{"compound": "SrFe2PAs", "space_group": "I4mm", "method": "HSE06", "unit cell volume (10 atoms) [Å³]": 166.8}
{"compound": "TaNb2", "space_group": "Fmmm", "method": "PBE", "unit cell volume [Å³]": 218.6, "number of atoms in the cell": 12}
{"compound": "InSbPAs", "space_group": "Pmm2", "method": "PBEsol", "unit cell volume [Å³]": 89.47, "number of atoms in the cell": 4, "volume per atom [Å³]": 22.37}
{"compound": "TlInSe", "space_group": "C2/m", "method": "PET-OMAD-S (machine-learned potential)", "unit cell volume [Å³]": 343.1, "number of atoms in the cell": 12}
{"compound": "Cr5Mn", "space_group": "C2/m", "method": "PET-OMat-S (machine-learned potential)", "unit cell volume [Å³]": 137.9, "number of atoms in the cell": 12}
{"compound": "ZnWO3", "space_group": "Fddd", "method": "HSE06", "unit cell volume (Z = 16) [Å³]": 933.6}
{"compound": "SrPbSe2", "space_group": "R-3m", "method": "HSE06", "unit cell volume (hexagonal axes) [Å³]": 363.4, "number of formula units Z": 3}
{"compound": "BaLa5In3", "space_group": "P-62m", "method": "r2SCAN", "unit cell volume (18 atoms) [Å³]": 616.5}
{"compound": "C2F6O3", "space_group": "P-1", "method": "rVV10", "unit cell volume (22 atoms) [Å³]": 266.1}
{"compound": "InIrO4", "space_group": "Cmmm", "method": "r2SCAN", "unit cell volume (Z = 2) [Å³]": 142.7}
{"compound": "TlHf4S8", "space_group": "R-3m", "method": "r²SCAN+rVV10", "unit cell volume (hexagonal axes, 39 atoms) [Å³]": 1034, "volume per atom [Å³]": 26.51}
{"compound": "YRhGe3", "space_group": "I4mm", "method": "OFR2", "unit cell volume (10 atoms) [Å³]": 186.4}
{"compound": "Bi2Te", "space_group": "P-3m1", "method": "r²SCAN+D4", "unit cell volume (9 atoms) [Å³]": 310.9}
{"compound": "In3GaN2As2", "space_group": "P-4m2", "method": "PET-OMAD-S (machine-learned potential)", "unit cell volume [Å³]": 319.4, "number of formula units Z": 2}
{"compound": "HgIn2Te4", "space_group": "I-42m", "method": "HSE06", "unit cell volume (14 atoms) [Å³]": 501.9}
{"compound": "B2 HfPt", "method": "PBEsol", "unit cell volume [Å³]": 35.51, "number of atoms in the cell": 2}
{"compound": "arsenic(III) selenide", "space_group": "P21/c", "method": "HSE06+D3", "unit cell volume (20 atoms) [Å³]": 474.4}
{"compound": "RhGa", "space_group": "P213", "method": "PBEsol", "unit cell volume [Å³]": 110.9, "number of atoms in the cell": 8, "volume per atom [Å³]": 13.87}
{"compound": "ZrTi3O8", "space_group": "Cm", "method": "GFN1-xTB (tight binding)", "unit cell volume [Å³]": 272.7, "number of formula units Z": 2}
{"compound": "Zr3SiO8", "space_group": "I-42m", "method": "r2SCAN", "unit cell volume [Å³]": 258.0, "number of formula units Z": 2}
{"compound": "CoGa2O4", "space_group": "Imma", "method": "rVV10", "unit cell volume (Z = 4) [Å³]": 301.6}
{"compound": "MgFePd6", "space_group": "Fmm2", "method": "EAM (force field)", "unit cell volume [Å³]": 480.6, "number of formula units Z": 4}
{"compound": "WNb", "space_group": "Cmme", "method": "PET-OMAD-S (machine-learned potential)", "unit cell volume (8 atoms) [Å³]": 132.5}
{"compound": "molybdenum(IV) telluride", "space_group": "P63/mmc", "method": "r²SCAN+rVV10", "unit cell volume [Å³]": 323.6, "number of atoms in the cell": 12, "volume per atom [Å³]": 26.97}
{"compound": "RaSiO3", "space_group": "C2/c", "method": "r2SCAN", "unit cell volume [Å³]": 1098, "number of formula units Z": 12}
{"compound": "C20H16Br4FeS8Se8", "space_group": "P-1", "method": "r²SCAN+D3(BJ)", "unit cell volume (114 atoms) [Å³]": 1791, "volume per atom [Å³]": 15.71}
{"compound": "Pa2Fe3Co", "space_group": "R-3m", "method": "r2SCAN", "unit cell volume (hexagonal axes, Z = 3) [Å³]": 274.5, "volume per atom [Å³]": 15.25}
{"compound": "MgCd2Y3PtCu2", "space_group": "Amm2", "method": "r2SCAN", "unit cell volume (Z = 2) [Å³]": 384.1}
{"compound": "FeZrCl6", "space_group": "C2/c", "method": "r²SCAN+U", "unit cell volume (Z = 4) [Å³]": 866.6, "volume per atom [Å³]": 27.08}
{"compound": "Cd3Hg2SeTe4", "space_group": "R3m", "method": "PET-OMat-S (machine-learned potential)", "unit cell volume (hexagonal axes) [Å³]": 1058, "number of formula units Z": 3}
{"compound": "NiPt7", "space_group": "Fm-3m", "method": "r2SCAN", "unit cell volume [Å³]": 475.5, "number of formula units Z": 4}
{"compound": "calcium tetrafluoroberyllate", "space_group": "I41/amd", "method": "r2SCAN", "unit cell volume [Å³]": 287.5, "number of atoms in the cell": 24}